DFT results

Mo (space group Im-3m) (+1.6% biaxial strain in the (110) plane, other dimensions held) was studied in GGA-PBEsol, where its resistivity at 300 K equals 6.0 μΩ cm. In experiments on unstrained Mo (Im-3m), the resistivity is 5 μΩ cm.
The (511) surface of CuS2 (space group Pa-3) was studied in r²SCAN, where its surface energy equals 0.43 J/m².
Within r²SCAN, CH<sub>3</sub>O<sub>4</sub>PZn (space group R-3, rhombohedral) is found to have a r2SCAN gap without the coupling of 5.50 eV.
Within r²SCAN + spin-orbit coupling, conduction electrons in Zr<sub>2</sub>TiNi<sub>4</sub>Sb<sub>4</sub> (space group I-42m, tetragonal) (remark: The undoped crystal's own electrons and holes change the coefficient by 10 μV/K or more up to 10¹⁸ per cm³ at 600 K and up to 10¹⁹ at 900 K, and the second set's often at heavier doping and lower temperature too. Those values hang on the gap, and on giving electrons and holes the same relaxation time. HSE06 gives these bands a gap of 0.69 eV) is found to have a highest power factor over relaxation time (300 K) of 14 ×10¹⁰ W/(m K² s), a highest power factor over relaxation time (600 K) of 42 ×10¹⁰ W/(m K² s) and a highest power factor over relaxation time (900 K) of 68 ×10¹⁰ W/(m K² s).
Li<sub>2</sub>CrHfS<sub>4</sub> (space group P2/m, monoclinic) was studied in HSE, where its calculated band gap equals 0.54 eV.
Within rSCAN, hexagonal LiIBr₂ (space group P6₃/mmc) is found to have a calculated band gap of 0.95 eV.
Within r²SCAN+rVV10, perovskite Ti<sub>3</sub>AlC(100) grown on hcp erbium(0001) is found to have a work of separation of 3.08 J/m², a shortest distance across of 2.34 Å and a contact potential of 1.00 eV.
LiYbSb (001) (space group Pnma, orthorhombic) was studied in r²SCAN+rVV10, where its surface energy equals 1.11 J/m².
The (100) surface of Tl2WO3(TeO3) (space group P213) was studied in r²SCAN, where its surface ionization energy equals 6.05 eV.
CeTcPO (space group P4/nmm, tetragonal) was studied in r²SCAN, where its formation energy equals -2.11 eV per atom.
Within r²SCAN, SrMgSbF (space group P4/nmm, tetragonal) (temperature: 300 K) is found to have a lattice thermal conductivity of 3.3 W/(m K), an isotopically pure lattice thermal conductivity of 3.3 W/(m K), a lattice thermal conductivity in 100 nm grains of 2.4 W/(m K), a lattice thermal diffusivity of 2.0 mm²/s, an isochoric heat capacity of 1.65 MJ/(m³ K) and a heat capacity weighted anharmonic linewidth percent of frequency of 2.5.
BaBi<sub>2</sub>O<sub>4</sub> (space group Cmcm, orthorhombic) was studied in LDA, where its calculated smallest direct gap equals 1.403 eV.
Within r²SCAN+rVV10, monoclinic C₈H₆AgN₃O₂ (space group P2₁/c, no. 14) is found to have a bulk over shear modulus of 3.31, a longitudinal sound speed of 3.23 km/s, a transverse sound speed of 1.50 km/s, a mean sound speed of 1.69 km/s, a Debye temperature of 233 K and a minimum lattice thermal conductivity of 0.74 W/(m K).
Within r²SCAN, Zr<sub>2</sub>FeH<sub>5</sub> (space group P4/ncc, tetragonal) is found to have a states at the Fermi level per eV per atom of its element (Zr 4d) of 0.40, a states at the Fermi level per eV per atom of its element (Fe 3d) of 0.63 and a states at the Fermi level per eV per atom of its element (H 1s) of 0.011.
Within r²SCAN with HSE06 band edges, Ti<sub>Al</sub> in Ba<sub>3</sub>AlF<sub>9</sub> (space group Pnma, orthorhombic) is found to have a relaxation energy (hole capture at charge 0) of 1.78 eV, a mean phonon energy (hole capture at charge 0) of 56 meV, a lower bound on the Huang Rhys factor (hole capture at charge 0) of 31.7 and an emission width at 300 K (hole capture at charge 0) of 0.84 eV.
Within r²SCAN+rVV10 with HSE06 band edges, the tetragonal titanium diantimonide (101)/perovskite calcium stannate (001) contact, fit 2 (remark: this method failed a lab check: a barrier's change between two metals on one substrate) is found to have an electron barrier of 0.283 eV and a hole barrier of 3.92 eV.
Within SevenNet-l3i5 (machine-learned potential), AuCoS<sub>2</sub> (space group R-3m, rhombohedral) is found to have a lowest optical phonon at the zone centre (negative if imaginary) of 77.70 cm⁻¹.
Ca<sub>2</sub>Cu<sub>3</sub>Zn<sub>8</sub>Al<sub>6</sub> (space group R-3m, rhombohedral) was studied in GGA-PBEsol, where its bulk modulus equals 89 GPa.
Within r²SCAN with HSE06 band edges, interstitial Ca in Ca2Ge (space group Pnma) (remark: further charges may be stable) is found to have a transition level above valence band (+2/+1) of 0.71 eV, a transition level below conduction band (+2/+1) of 0.03 eV, a transition level above valence band (+1/0) of 0.73 eV and a transition level below conduction band (+1/0) of 0.01 eV.
Within r²SCAN, Hf<sub>3</sub>Zr<sub>2</sub>Sb<sub>2</sub> (space group C2/m, monoclinic) is found to have an electrons per atom (filled shells, Hf 5d) of 3.1, a band centre from the Fermi level (filled shells, Hf 5d) of -1.75 eV, an electrons per atom (filled shells, Zr 4d) of 3.2, a band centre from the Fermi level (filled shells, Zr 4d) of -1.51 eV, an electrons per atom (filled shells, Sb 5s) of 1.4 and a band centre from the Fermi level (filled shells, Sb 5s) of -10.38 eV.
palmierite-type strontium orthovanadate (01-12) grown on rhombohedral KErTe<sub>2</sub>(10-14) was studied in r²SCAN+rVV10, where its work of separation equals 0.65 J/m², its shortest distance across equals 2.17 Å and its interface dipole equals -1.09 eV.
CdIn4Br6 (space group P4/mnc) was studied in r²SCAN+rVV10, where its rms displacement along one axis at 298 K (Cd) equals 0.151 Å, its rms displacement along one axis at 298 K (In) equals 0.210 Å and its rms displacement along one axis at 298 K (Br) equals 0.153 Å.
Within r²SCAN, a neutral Hf vacancy in HfTa3C4 (space group Pm-3m) (Hf-rich) is found to have a formation energy of 5.15 eV.
Within r²SCAN+U, SnVO(PO4) (space group P-1) is found to have a mean electron effective mass of 10.00 electron masses.
Within r²SCAN, KWOsO6 (space group P312) is found to have a density of 6.046 g/cm³, a mean distance to the nearest neighbour of 2.028 Å, a lattice constant a of 5.242 Å and a lattice constant c of 5.877 Å.
Ti6BiSb (space group Amm2) was studied in r²SCAN, where its shear modulus equals 49.5 GPa, its Young's modulus equals 129 GPa, its Poisson ratio equals 0.30, its density equals 7.04 g/cm³, its hydrostatic bulk modulus equals 110 GPa and its universal anisotropy index equals 0.33.
Within r²SCAN, Rb3NaV2O7 (space group C2/m) is found to have a mean electron effective mass of 9.40 electron masses.
Ba<sub>2</sub>SrWO<sub>6</sub> (space group C2/m, monoclinic) (+1.5% (010) biaxial strain) was studied in r²SCAN, where its calculated smallest direct gap equals 3.386 eV.
Within r²SCAN+rVV10 shifted to the HSE06 gap, C12H10CoN6O6 (space group P21/c) is found to have a refractive index at 589 nm (along b) of 1.62, a refractive index at 589 nm (at 25° from a) of 1.69 and a refractive index at 589 nm (at 15° from c) of 1.87.
ordered H<sub>3</sub>In<sub>0.5</sub>Ga<sub>0.5</sub>NF<sub>3</sub> (space group Cm, monoclinic) was studied in r²SCAN, where its mean electron effective mass equals 0.55 electron masses.
Within r²SCAN+rVV10, CsICl<sub>2</sub> (space group R-3m, rhombohedral) is found to have a mean electron effective mass of 1.20 electron masses.
Within r²SCAN+rVV10, RhCu<sub>3</sub>Al<sub>4</sub> (space group P4/mmm, tetragonal) is found to have a calculated band gap of 0.00 eV.